Calculated properties

At the DFT-r2SCAN level, Pd2CuAl3 (P-3m1) shows a Pd 4d PDOS at EF (states/eV/Pd atom) of 0.13, a Cu 3d PDOS at EF (states/eV/Cu atom) of 0.050 and an Al 3p PDOS at EF (states/eV/Al atom) of 0.22. At the DFT-r2SCAN level, tetragonal MgNiBN (P4/nmm, tetragonal) shows a C_abs/V of a small sphere in water (400–700 nm) of 18 μm²/μm³ and a C_abs/V of a small sphere in water (700–1350 nm) of 8.4 μm²/μm³. According to r2SCAN+rVV10, hexagonal RbV3Sb5 (P6/mmm, hexagonal) has a modulus of the vanadium nuclear quadrupole coupling e²Qq/h of 7.83 MHz and a highest NQR transition frequency for V of 1.63 MHz. At the PET-MAD-S 1.6 (machine-learned potential) level, monoclinic CsKLi2ZrSe4 (P2, monoclinic) shows an average volume per atom of 31.0 Å^3/atom.